At the DFT (r2SCAN) level, ordered CoRuGa0.5Al1.5 (space group P4/nmm, No. 129) shows a volume of the conventional unit cell of 198.1 Å³ and a number of atoms in the cell of 16.
At the SevenNet-l3i5 (machine-learned potential) level, Ag2BaGeS4 (space group I-42m, No. 121) shows a unit cell volume of 392.3 Å³ and a number of formula units Z of 2.